With r2SCAN meta-GGA, we obtain for SrYON [Pbcm] a formation energy of -2.34 eV/atom.

With r²SCAN+U, we obtain for Na2TlPuCl8 [P2/m] a calculated minimum direct energy gap of 0.88 eV and a calculated Eg (with SOC) of 0.46 eV.

With r²SCAN+rVV10, we obtain for Ag2MgCl6 [P21/c] a closest Mg–Cl contact distance of 2.43 Å and a closest Ag–Cl contact distance of 2.44 Å.

Calculations on LiSmSi(0 0 1) surface [P4/nmm] (slab: large) with RPBE yield an adsorption energy of atomic hydrogen at the GGA-RPBE level of 0.22 eV, a *CO adsorption energy ΔE from RPBE of -0.67 eV and a ΔE_H* − ΔE_CO* from RPBE of 0.89 eV.

Calculations on Cr2SnO5 [Cmcm] with r²SCAN+U+rVV10 yield a calculated minimum direct energy gap of 2.15 eV.

Calculations on Ti interstitial migration in gallium arsenide (doubly positive, unpaired electrons: 2) with HSE06 hybrid DFT yield a migration barrier for 3D diffusion of 1.40 eV.

With r2SCAN meta-GGA, we obtain for Ti3Co2Pd [P4/mmm] a net magnetization of 0.00 Bohr magnetons per atom.

Calculations on Ca2ScO3 [Immm] with r2SCAN meta-GGA yield an Im ε_inter at ħω = 3 eV of 0.48 and an Im ε_inter at ħω = 5 eV of 0.10.

Calculations on VMo7 [P4/mmm] with r2SCAN meta-GGA yield a bare conduction-electron plasma energy Ep of 7.25 eV, a minimum principal-axis bare plasma energy ħω_p,min of 7.14 eV, a position of the lowest plasmon resonance of 11.20 eV, a localised surface plasmon Q factor (−ε1/ε2) for 633 nm light of 0.06, a solar energy absorption of an opaque layer of 34 % and a visible light transmittance of a 10 nm film of 15 %.

Calculations on rock-salt magnesium sulfide [Fm-3m] with r²SCAN's bands fitted to HSE06's (with spin-orbit coupling) yield a HSE06+SOC band gap of the bands used of 3.80 eV.

Calculations on 2H-BaMnO3 [P63/mmc] with r²SCAN+U yield a K0 of 93 GPa.

Calculations on the β-(Al0.625Ga0.375)2O3/β-AlGaO3 interface on a (−201) β-Al0.5Ga1.5O3 substrate with a dielectric-dependent hybrid + SOC (remark: this method failed a lab check: barrier for holes) yield a ΔEv (first layer relative to the second layer) of -0.089 eV.